Computed values

* Fr2TeS2 [Cmc2_1]: PET-MAD-S 1.6 (machine-learned potential) cell volume (20 atoms) 785.1 Å³, volume per atom 39.26 Å³
* Cu2Pt2Y [I4/mmm]: PBEsol cell volume V (Z = 2) 168.5 Å³
* Ga2Ru2MnGe [P4mm]: r2SCAN unit cell volume 83.40 Å³, number of atoms in the cell 6, volume per atom 13.90 Å³
* Mo3S5Te [P3m1]: r2SCAN+rVV10 cell volume 171.8 Å³, number of formula units Z 1
* VTi4C4 [C2/m]: r2SCAN unit cell volume 196.6 Å³, number of formula units Z 2
* ZnCo2Si [P4/mmm]: PBEsol unit cell volume 43.17 Å³, number of formula units Z 1, volume per atom 10.79 Å³
* SnAl3Pt4La2 [P-4m2]: r2SCAN unit cell volume (Z = 1) 202.7 Å³, volume per atom 20.27 Å³
* CrTl3F6 [Fm-3m]: PBE+U unit-cell volume (40 atoms) 774.4 Å³
* orthorhombic perovskite rubidium niobate: MACE-MPA-0 (machine-learned potential) volume of the unit cell (Z = 2) 145.9 Å³
* Hf2Nb3 [Fmmm]: PBE volume of the unit cell (Z = 4) 393.5 Å³
* Cu5Au [P-62m]: EAM (force field) cell volume 76.70 Å³, number of atoms in the cell 6
* ZnMgO2 [I-42d]: r2SCAN unit cell volume (16 atoms) 188.9 Å³
* Mg5OS4 [R-3m]: r2SCAN+rVV10 volume of the conventional unit cell (hexagonal axes, Z = 3) 471.9 Å³, volume per atom 15.73 Å³
* AuSc31Se32S16 [C2/m]: r2SCANh volume of the unit cell 3722 Å³, number of formula units Z 2
* rubidium auride [Pm-3m]: r2SCAN+rVV10 cell volume 65.36 Å³, number of formula units Z 1
* AlZn2Y2 [P4/mbm]: r2SCAN cell volume V (10 atoms) 216.1 Å³